{"formula": "Sc6CuZn5", "sg": "Cmmm", "xc": "DFT (r2SCAN)", "elastic constant C11 [GPa]": 164, "elastic constant C12 [GPa]": 23.5, "elastic constant C13 [GPa]": 66.1, "elastic constant C22 [GPa]": 165, "elastic constant C23 [GPa]": 65.4, "elastic constant C33 [GPa]": 121}
{"formula": "LaYSi3", "sg": "Cmcm", "xc": "DFT (r2SCAN)", "elastic constant C44 [GPa]": 38.0, "elastic constant C55 [GPa]": 84.7, "elastic constant C66 [GPa]": 64.6}
{"formula": "Er6Ni2Ga", "sg": "Immm", "xc": "DFT (r2SCAN)", "elastic constant C11 [GPa]": 97.1, "elastic constant C12 [GPa]": 43.4, "elastic constant C13 [GPa]": 58.0, "elastic constant C22 [GPa]": 109, "elastic constant C23 [GPa]": 38.1, "elastic constant C33 [GPa]": 106}
{"formula": "Sr2LaCu2GaO7", "sg": "Ima2", "xc": "DFT (r2SCAN)", "elastic constant C11 [GPa]": 190, "elastic constant C12 [GPa]": 83.9, "elastic constant C13 [GPa]": 77.3, "elastic constant C22 [GPa]": 216, "elastic constant C23 [GPa]": 81.0, "elastic constant C33 [GPa]": 237}
{"formula": "Pd2AuIn", "sg": "Fm-3m", "xc": "DFT (r2SCAN)", "remark": "elastically unstable", "elastic constant C11 [GPa]": 145, "elastic constant C12 [GPa]": 159, "elastic constant C44 [GPa]": 71.6}
{"formula": "BaTaTeO6", "sg": "P-31c", "xc": "DFT (r2SCAN)", "elastic constant C11 [GPa]": 183, "elastic constant C12 [GPa]": 134, "elastic constant C13 [GPa]": 43.1, "elastic constant C33 [GPa]": 85.1, "elastic constant C44 [GPa]": 28.4, "elastic constant C15 [GPa]": 12.4}
{"formula": "VNi4Ga3", "sg": "P4/mmm", "xc": "DFT (r2SCAN)", "elastic constant C11 [GPa]": 214, "elastic constant C12 [GPa]": 154, "elastic constant C13 [GPa]": 172, "elastic constant C33 [GPa]": 204, "elastic constant C44 [GPa]": 112, "elastic constant C66 [GPa]": 101}
{"formula": "Na3Ca2OsO6", "sg": "C2/m", "xc": "DFT (r2SCAN)", "elastic constant C11 [GPa]": 195, "elastic constant C12 [GPa]": 56.2, "elastic constant C13 [GPa]": 39.0, "elastic constant C22 [GPa]": 187, "elastic constant C23 [GPa]": 32.0, "elastic constant C33 [GPa]": 137}
{"formula": "(N2H6)(C2O2N8)", "sg": "P-1", "xc": "r2SCAN+rVV10", "elastic constant C45 [GPa]": -9.5, "elastic constant C46 [GPa]": 0.3, "elastic constant C56 [GPa]": 2.1}
{"formula": "ZnIn2Te4", "sg": "P-42m", "xc": "r2SCAN+rVV10", "elastic constant C11 [GPa]": 49.1, "elastic constant C12 [GPa]": 26.5, "elastic constant C13 [GPa]": 27.7, "elastic constant C33 [GPa]": 49.6, "elastic constant C44 [GPa]": 25.9, "elastic constant C66 [GPa]": 24.9}
{"formula": "Ca3Mg2Al4", "sg": "C2/m", "xc": "DFT (r2SCAN)", "elastic constant C11 [GPa]": 72.0, "elastic constant C12 [GPa]": 27.5, "elastic constant C13 [GPa]": 19.8, "elastic constant C22 [GPa]": 103, "elastic constant C23 [GPa]": 19.4, "elastic constant C33 [GPa]": 90.9}
{"formula": "Ca2Si5N8", "sg": "Cc", "xc": "DFT (r2SCAN)", "elastic constant C44 [GPa]": 109, "elastic constant C55 [GPa]": 107, "elastic constant C66 [GPa]": 79.0, "elastic constant C15 [GPa]": 5.5, "elastic constant C25 [GPa]": -1.0, "elastic constant C35 [GPa]": -20.0}
{"formula": "ScZrZn4", "sg": "Immm", "xc": "DFT (r2SCAN)", "elastic constant C11 [GPa]": 211, "elastic constant C12 [GPa]": 64.0, "elastic constant C13 [GPa]": 54.5, "elastic constant C22 [GPa]": 133, "elastic constant C23 [GPa]": 57.9, "elastic constant C33 [GPa]": 202}
{"formula": "RbCl3", "sg": "Pnma", "xc": "r2SCAN+rVV10", "elastic constant C44 [GPa]": 3.8, "elastic constant C55 [GPa]": 8.3, "elastic constant C66 [GPa]": 6.4}
{"formula": "Bi2Sn3S8", "sg": "C2/m", "xc": "r2SCAN+rVV10", "elastic constant C11 [GPa]": 53.3, "elastic constant C12 [GPa]": 23.8, "elastic constant C13 [GPa]": 23.8, "elastic constant C22 [GPa]": 85.9, "elastic constant C23 [GPa]": 32.1, "elastic constant C33 [GPa]": 66.9}
{"formula": "LaGa3", "sg": "P63/mmc", "xc": "DFT (r2SCAN)", "elastic constant C11 [GPa]": 113, "elastic constant C12 [GPa]": 44.1, "elastic constant C13 [GPa]": 45.2, "elastic constant C33 [GPa]": 131, "elastic constant C44 [GPa]": 57.8}